Computed values

the study of a defect (r²SCAN, against HSE06's band edges) gives interstitial B in tetragonal ordered Mg0.5Cd0.5SiP2 in I-4 a defect formation energy E_f (E_F at midgap, most favorable chemical potentials) of 3.19 eV and a ΔE_f of the interstitial (E_F at mid-gap, μ of the pure element) of 2.78 eV.